Calculated properties

## BaSrRu2Ir2O12 [C2]
PBEsol results
cell volume V: 512.0 Å³
number of formula units Z: 2

## chalcocyanite (CuSO4)
MACE-MPA-0 (machine-learned potential) results
volume of the unit cell: 293.3 Å³
number of formula units Z: 4